[r2SCAN] Sc10Mn3Co8Ga3 in #166: unit cell volume (hexagonal axes, 72 atoms) = 1117 Å³